Computed values

Tl2AlIr3Mn3Ta3 (Imm2, No. 44) by r²SCAN+rVV10 => unit cell volume (24 atoms) 362.6 Å³
L12 LaPd3 (Pm-3m) by DFT (PBEsol) => unit cell volume 71.51 Å³, number of formula units Z 1
Sr4ON2 (P2_1/c, No. 14) by r2SCAN meta-GGA => unit cell volume 300.3 Å³, number of atoms in the cell 14
MnAl (Pm-3m) by DFT (PBEsol) => unit cell volume 24.75 Å³, number of atoms in the cell 2
litharge (PbO) by r²SCAN+rVV10 => unit cell volume 79.32 Å³, number of formula units Z 2, volume per atom 19.83 Å³
Sr4MnAs4 (P42/nmc) by r²SCAN+rVV10 => unit cell volume 520.6 Å³, number of atoms in the cell 18, volume per atom 28.92 Å³
Nb2Ni21Be6 (Fm-3m) by r2SCAN meta-GGA => unit cell volume 1194 Å³, number of atoms in the cell 116, volume per atom 10.29 Å³
Rh2MnYLa (Imm2, No. 44) by DFT (PBEsol) => unit cell volume 201.9 Å³, number of formula units Z 2, volume per atom 20.19 Å³
SrIn (Pm-3m) by r2SCAN meta-GGA (remark: doubtful) => unit cell volume (2 atoms) 67.01 Å³
BeLiCl3 (Cc, No. 9) by r²SCAN0 => unit cell volume (20 atoms) 421.2 Å³, volume per atom 21.06 Å³
V10BaO17 (C2/c, No. 15) by r²SCAN+U => unit cell volume 1213 Å³, number of formula units Z 4
RhHfO2(BO3) (P-1) by r2SCAN meta-GGA => unit cell volume 161.3 Å³, number of atoms in the cell 16
Cu4SeO (P-43m, No. 215) by r²SCAN+D4 => unit cell volume (Z = 1) 102.3 Å³
AgNbZr (P4/nmm, No. 129) by r2SCAN meta-GGA => unit cell volume 115.4 Å³, number of formula units Z 2
Al2GaAs3 (Imm2, No. 44) by MACE-MPA-0 (machine-learned potential) => unit cell volume (12 atoms) 281.8 Å³
zinc-blende GaAs (F-43m) by vdW-DF2 => unit cell volume (8 atoms) 208.3 Å³
Cs5P5Se12 (P-4, No. 81) by r2SCAN meta-GGA => unit cell volume 1533 Å³, number of formula units Z 2
C16H6N4O4 (P2_1, No. 4) by PET-OMAD-S+D3(BJ) (machine-learned potential) => unit cell volume (60 atoms) 623.5 Å³, volume per atom 10.39 Å³
Pb4Cu4La3 (Immm, No. 71) by r2SCAN meta-GGA => unit cell volume 527.1 Å³, number of formula units Z 2, volume per atom 23.96 Å³
IrPdSrGe2 (I-4m2, No. 119) by r2SCAN meta-GGA => unit cell volume (Z = 2) 195.5 Å³, volume per atom 19.55 Å³
LiAlSiS4 (I-4) by r2SCAN meta-GGA => unit cell volume 298.5 Å³, number of atoms in the cell 14
Y2Au2In (Cmmm) by DFT-LDA => unit cell volume 220.3 Å³, number of formula units Z 2, volume per atom 22.03 Å³
ordered ZnGa0.5Al1.5O4 (R-3m, No. 166) by MACE-MPA-0 (machine-learned potential) => unit cell volume (hexagonal axes, 42 atoms) 421.4 Å³, volume per atom 10.03 Å³
SnZnLi2Se2Te2 (C2, No. 5) by HSE06 hybrid DFT => unit cell volume (Z = 2) 442.5 Å³, volume per atom 27.66 Å³